With DFT-HSE06, we obtain for CuAu-type MnRh a unit cell volume of 29.32 Å³ and a number of atoms in the cell of 2.

Calculations on pyrite-type CdS₂ (No. 205) with DFT-PBE yield a unit cell volume (Z = 4) of 262.7 Å³.

With r2SCAN+U, we obtain for Co1 O2 Rb1 (No. 61) a unit cell volume of 1043 Å³ and a number of formula units Z of 16.

Calculations on F3 O3 P1 Te1 (No. 76) with DFT-r2SCAN yield a unit cell volume (32 atoms) of 579.2 Å³.

Calculations on I6 Sn1 Zr1 (No. 148) with DFT-HSE06 yield a unit cell volume (hexagonal axes, 24 atoms) of 998.8 Å³.

With r2SCAN+U, we obtain for chromium(III) oxide (Cr₂O₃) (No. 19) a unit cell volume (Z = 4) of 188.2 Å³ and a volume per atom of 9.410 Å³.

Calculations on Ce2 Mg1 Ni2 (No. 127) with PET-OMat-S (machine-learned potential) yield a unit cell volume of 204.2 Å³, a number of formula units Z of 2 and a volume per atom of 20.42 Å³.

Calculations on Cl2 Co1 H4 O2 (No. 71) with PET-OMat-S (machine-learned potential) (remark: doubtful: the cell's symmetry or starting geometry may have kept it from a lower structure) yield a unit cell volume of 245.9 Å³ and a number of atoms in the cell of 18.